Computed values

* BaK2Nb2O7 in I4/mmm: DFT-r2SCAN total spin moment per formula unit 0.00 μB
* As2FeMn in C2/m: DFT-r2SCAN total magnetic moment per formula unit 5.89 μB
* CuO6SbTi2 in P21/c: r²SCAN+rVV10 (remark: the magnetic order is undecided) total magnetic moment per formula unit 0.19 μB
* B2CaO6Sn2 in P-3: DFT-r2SCAN net magnetic moment 0.00 μB per formula unit
* Li2PtH3 in Immm: DFT-r2SCAN magnetic moment 0.00 μB/formula unit
* Lu3Na4O8Sc in C2: DFT-r2SCAN magnetic moment 0.00 μB/formula unit
* Al2Ba7Bi in Cmc21: DFT-r2SCAN total magnetic moment per formula unit 0.00 μB
* Ni5V in C2/m: DFT-r2SCAN (remark: the magnetic order is undecided) total spin moment 0.57 μB/formula unit
* MoS8SnTiV in P2/m: PBEsol+SOC (remark: another spin order may be lower) total magnetic moment 1.20 μB/formula unit
* CdCu2O3 in I-4m2: DFT-PBE (remark: another spin order may be lower) magnetic moment 1.95 μB/formula unit
* Ca8CoMn8Si7O32 in Cm: DFT-HSE06 (remark: the magnetic order is undecided) total magnetic moment 15.00 μB per formula unit
* Co2GaLiS4 in I-42m: DFT-HSE06 total magnetic moment per formula unit 0.00 μB